Ta2V2Rh3Pd9 (P-6m2) by PBE (remark: another spin order may be lower) → net magnetic moment per f.u. 1.4 Bohr magnetons
NaBa2Sr2SiS4 (I-4) by r2SCAN → net magnetic moment per f.u. 0.00 Bohr magnetons
Mo2SiO7 (C2) by r2SCAN+rVV10 (remark: the magnetic order is undecided) → net magnetic moment per f.u. 0.71 Bohr magnetons
β-PtO2 by r2SCAN+U → net magnetic moment per f.u. 0.00 Bohr magnetons